Simulation summary

We ran PET-OMat-S (machine-learned potential) on AcSCl in F4̄3m ((111) biaxial strain, ε = +1%) (remark: without LO-TO splitting) and found that its highest phonon wavenumber at q = 0 (without LO–TO splitting) is 209 cm⁻¹.

When ScHBrI in P6₃mc is calculated with PET-MAD-S 1.6+D3(BJ) (machine-learned potential) (remark: without LO-TO splitting), the highest phonon wavenumber at q = 0 (without LO–TO splitting) is 927 cm⁻¹.